{"formula": "InGaCuO4", "sg": "R3m", "xc": "DFT (r2SCAN)", "formation energy [eV/atom]": -1.55}
{"formula": "a-Zn23.2In9.5Sn8.2Ga2.2O57", "xc": "r2SCAN+rVV10", "remark": "a learned potential made the glass; this method failed its lab check; its conductivities tend to be low", "Allen-Feldman thermal conductivity at 300 K [W/(m K)]": 0.794, "thermal diffusivity at 300 K [mm²/s]": 0.304}
{"formula": "LaCrAl5", "sg": "P4/mmm", "xc": "DFT (r2SCAN)", "elastic constant (C11) [GPa]": 146, "elastic constant (C12) [GPa]": 11.9, "elastic constant (C13) [GPa]": 47.4, "elastic constant (C33) [GPa]": 135, "elastic constant (C44) [GPa]": 60.6, "elastic constant (C66) [GPa]": 39.1}
{"formula": "TaNbC2(10-10) surface", "sg": "#194", "xc": "DFT (r2SCAN)", "surface energy [J/m2]": 2.49}
{"formula": "Ti4MnCo", "sg": "P4/mmm", "xc": "r2SCAN + SOC", "orbital moments (spins along c, Co) [μB]": 0.035}
{"formula": "Cr3MnNi12", "sg": "#123", "xc": "DFT (r2SCAN)", "plasma frequency [eV]": 3.44, "rms Fermi velocity [×10⁵ m/s]": 2.19, "resistivity times mean free path [×10⁻¹⁶ Ω m²]": 10.9, "lowest plasma frequency [eV]": 2.87, "highest plasma frequency [eV]": 3.69, "resistivity times mean free path along best axis [×10⁻¹⁶ Ω m²]": 9.48}
{"formula": "Zn2Pb2As3P", "sg": "C2", "xc": "PET-OMat-S (machine-learned potential)", "remark": "without LO-TO splitting", "highest zone-center phonon frequency [cm-1]": 304}
{"formula": "BaNiIrAs2", "sg": "#22", "xc": "DFT (r2SCAN)", "density of states within about 0.4 eV of the Fermi level [states/eV per atom]": 0.720}
{"formula": "In2AlSb3", "sg": "#119", "case": "T/K = 600", "xc": "r2SCAN+rVV10", "frequency below which heat is carried in 100 nm grains (50%) [cm-1]": 43, "frequency below which heat is carried in 100 nm grains (90%) [cm-1]": 104}
{"formula": "ZrSn6", "sg": "#225", "xc": "MACE-MPA-0 (machine-learned potential)", "shear modulus (Hill average) [GPa]": 8.92, "Young's modulus (Hill average) [GPa]": 25.57, "elastic constant C11 [GPa]": 65.96, "elastic constant C12 [GPa]": 62.17, "elastic constant C44 [GPa]": 21.51, "Poisson's ratio (Hill average)": 0.433}
{"formula": "Ta5MnRu6", "sg": "Immm", "xc": "DFT (r2SCAN)", "site moments (Mn) [μB]": 3.99}
{"formula": "Na2AcAlH8", "sg": "#10", "xc": "DFT (r2SCAN)", "electron density of states mass [m_e]": 0.73, "effective density of conduction states at 300 K [per cm³]": 1.6e+19, "distance to the next conduction band [eV]": 1.58, "hole mass [m_e]": 0.81, "hole density of states mass [m_e]": 1.5, "effective density of valence states at 300 K [per cm³]": 4.8e+19}